Computed values

Calculations on ZrTi5C3 (C2/m) with r2SCAN yield a magnetic moment of 0.00 μB/formula unit.